Simulation summary

Compound & Space group & Method & Result \\
\hline
MgPt2Ga & I4/mmm & r2SCAN & states at Fermi level with spin-orbit coupling 0.21 per eV per atom \\
Ni$_{14}$CoTa & Amm2 & r2SCAN & states at Fermi level with spin-orbit coupling 1.17 per eV per atom; cohesive energy with spin-orbit coupling 4.76 eV/atom \\
Tl2CrPaS4 & P2/m & r2SCAN & states at Fermi level with spin-orbit coupling 0.32 per eV per atom \\
RuFe$_{4}$Hf$_{5}$ & P4/mmm & r2SCAN & states at Fermi level with spin-orbit coupling 0.28 per eV per atom; cohesive energy with spin-orbit coupling 5.75 eV/atom \\
TaNb2Se6 & C2/m & r²SCAN+rVV10 & states at Fermi level with spin-orbit coupling 0.44 per eV per atom \\
SnAu$_{4}$AgMg$_{2}$ & R$\bar{3}$m & r2SCAN & states at Fermi level with spin-orbit coupling 0.27 per eV per atom \\
CuNi$_{14}$W & P4/mmm & r2SCAN & states at Fermi level with spin-orbit coupling 1.09 per eV per atom; cohesive energy with spin-orbit coupling 4.68 eV/atom \\
Pd$_{6}$Mn$_{5}$Sb & P2/m & r2SCAN & states at Fermi level with spin-orbit coupling 0.36 per eV per atom \\
Y6Zn2Sb & Immm & r2SCAN & states at Fermi level with spin-orbit coupling 0.60 per eV per atom \\
Pd12AlSn3 & P4/mmm & r2SCAN & states at Fermi level with spin-orbit coupling 0.53 per eV per atom \\
Sn$_{6}$Mn$_{6}$Y & P6/mmm & r2SCAN & states at Fermi level with spin-orbit coupling 0.63 per eV per atom \\
Ca2PtCu2 & Immm & r2SCAN & states at Fermi level with spin-orbit coupling 0.47 per eV per atom; cohesive energy with spin-orbit coupling 3.88 eV/atom \\
Nb$_{3}$Te & Pm$\bar{3}$n & r2SCAN & states at Fermi level with spin-orbit coupling 0.51 per eV per atom \\
Sn$_{4}$RhMg & I4/mcm & r2SCAN & states at Fermi level with spin-orbit coupling 0.44 per eV per atom \\
ZrPu$_{2}$K$_{3}$Se$_{6}$ & C2/m & r²SCAN+rVV10 & states at Fermi level with spin-orbit coupling 0.45 per eV per atom \\
Ga$_{2}$Pt$_{4}$Ni$_{3}$ & C2/m & r2SCAN & states at Fermi level with spin-orbit coupling 0.76 per eV per atom \\
SnAlS$_{2}$ & R$\bar{3}$m & r2SCAN & states at Fermi level with spin-orbit coupling 0.16 per eV per atom \\
CaAuGe & Imm2 & r2SCAN & states at Fermi level with spin-orbit coupling 0.26 per eV per atom \\
IrMnBaAs$_{2}$ & I$\bar{4}$m2 & r2SCAN & states at Fermi level with spin-orbit coupling 0.46 per eV per atom \\
CeSbOS$_{2}$ & P2$_{1}$/m & r²SCAN+rVV10 & states at Fermi level with spin-orbit coupling 0.62 per eV per atom \\
Rh$_{2}$NpGe$_{2}$ & I4/mmm & r2SCAN & states at Fermi level with spin-orbit coupling 0.47 per eV per atom \\
Al$_{3}$Au$_{6}$Cu & P2$_{1}$/m & r2SCAN & states at Fermi level with spin-orbit coupling 0.26 per eV per atom \\
Au$_{3}$Eu & Cmcm & r2SCAN & states at Fermi level with spin-orbit coupling 0.71 per eV per atom \\
SnMgY & Pnma & r2SCAN & states at Fermi level with spin-orbit coupling 0.45 per eV per atom \\